{"formula": "hexagonal NbCsCl₆", "sg": "P6₃mc, no. 186", "xc": "r2SCAN+rVV10", "volume of the conventional unit cell (16 atoms) [Å³]": 517.8, "volume per atom [Å³]": 32.36}
{"formula": "SrCd3S4", "sg": "P4/mmm", "xc": "r²SCAN", "volume of the conventional unit cell [Å³]": 177.7, "number of atoms in the cell": 8}
{"formula": "monoclinic Co₄Lu₃Y", "sg": "Cm, no. 8", "xc": "r²SCAN", "volume of the conventional unit cell (Z = 2) [Å³]": 301.1}
{"formula": "monoclinic AlGa₂Li₃O₆", "sg": "C2/m, no. 12", "xc": "GGA-PBEsol", "volume of the conventional unit cell [Å³]": 206.3, "number of formula units Z": 2}
{"formula": "orthorhombic Cu₂MgSiS₂Se₂", "sg": "Fmm2, no. 42", "xc": "GGA-PBEsol", "volume of the conventional unit cell (Z = 4) [Å³]": 632.9}
{"formula": "YAg2ScO4", "sg": "Pnnm", "xc": "r²SCAN", "volume of the conventional unit cell [Å³]": 241.6, "number of formula units Z": 2}
{"formula": "orthorhombic Hf₂BC", "sg": "Amm2, no. 38", "xc": "GGA-PBEsol", "volume of the conventional unit cell [Å³]": 95.34, "number of formula units Z": 2}
{"formula": "orthorhombic Ta₂ON₂", "sg": "Cmc2₁, no. 36", "xc": "r2SCAN+rVV10", "volume of the conventional unit cell [Å³]": 452.8, "number of atoms in the cell": 40}
{"formula": "CaIr3BeB", "sg": "P-6m2", "xc": "r²SCAN", "volume of the conventional unit cell [Å³]": 82.20, "number of formula units Z": 1}
{"formula": "tetragonal Ni₄W₅Ta₃", "sg": "P4/mmm, no. 123", "xc": "r²SCAN", "volume of the conventional unit cell [Å³]": 175.1, "number of formula units Z": 1, "volume per atom [Å³]": 14.59}
{"formula": "monoclinic NbEuO₄", "xc": "r²SCAN", "volume of the conventional unit cell (24 atoms) [Å³]": 306.7}
{"formula": "BaRuO3", "sg": "Pna21", "xc": "r2SCAN+U", "volume of the conventional unit cell [Å³]": 301.0, "number of formula units Z": 4}
{"formula": "WTiSiC3", "sg": "P3m1", "xc": "r²SCAN", "volume of the conventional unit cell [Å³]": 72.57, "number of formula units Z": 1}
{"formula": "tetragonal Ga₂Ru₄FeSc", "sg": "P4/mmm, no. 123", "xc": "r²SCAN", "volume of the conventional unit cell [Å³]": 111.6, "number of atoms in the cell": 8, "volume per atom [Å³]": 13.95}
{"formula": "tetragonal AlAg₂Pd₂", "sg": "I4/mmm, no. 139", "xc": "EAM (force field)", "remark": "doubtful: it relaxed to a cell whose proportions differ from the given one's by over 8%", "volume of the conventional unit cell [Å³]": 159.3, "number of atoms in the cell": 10}
{"formula": "Cs2CdAsH", "sg": "P21/m", "xc": "GGA-PBEsol", "volume of the conventional unit cell (Z = 2) [Å³]": 332.1}